Calculated properties

Compound & Space group & Theory & Cell volume per atom [Å^3/atom] \\
\hline
Hf4CdC3 & P63/mmc & r2SCAN & 15.0 \\